Computed values

* Pd-Pb compound Pd5Pb [No. 155]: PBEsol cell volume (hexagonal axes, Z = 3) 283.9 Å³
* Ni-Pd-Al compound NiPd4Al [No. 65]: r2SCAN cell volume (Z = 2) 166.8 Å³